{"formula": "Au1 Pb1 Y2", "sg": "P21/m", "xc": "DFT-r2SCAN", "density of states within about 0.4 eV of the Fermi energy [states/eV per atom]": 0.714}
{"formula": "Ag4 Cu3 Pt2", "sg": "Fmm2", "xc": "DFT-PBEsol", "density of states within about 0.4 eV of the Fermi energy [states/eV per atom]": 0.366, "formation energy referenced to the I4/mmm phases of Pt5Ag4 and Cu5Ag4 [meV per atom]": -38.64}